Task: estimate the PET-OMat-S (machine-learned potential) result for Al2In2PAsSb2 (Fmm2, no. 42).
Answer: conventional cell volume 922.1 Å³ and number of formula units Z 4

Q: What does revTPSS give for W3Ta (P2/m, no. 10)?
A: The unit cell volume (4 atoms) is 64.73 Å³ and the volume per atom is 16.18 Å³.